Calculated properties

the lead tungsten oxide Pb3W2O9 (C2) was studied in r2SCANh, where its magnetic moment equals 0.00 μB per formula unit. the copper magnesium indium telluride CuMgInTe3 (I-42d) was studied in r2SCAN meta-GGA, where its total spin moment per formula unit equals 0.00 μB. Within DFT (PBE), the La-Pt compound La4Pt3 (I-43d) is found to have a magnetic moment per formula unit of 0.00 μB. Within r2SCAN+rVV10, the Ta-Mo-Tl compound Ta7Mo2Tl (P4/nmm) is found to have a net magnetic moment of 0.00 μB per formula unit.